BiSbSTe2 [C2/m, no. 12]
functional: SevenNet-0+D3(BJ) (machine-learned potential)
volume of the conventional unit cell: 601.5 Å³
number of atoms in the cell: 20
volume per atom: 30.08 Å³

MgRh2Sb [Fm-3m]
functional: r²SCAN+rVV10
volume of the conventional unit cell: 248.6 Å³
number of atoms in the cell: 16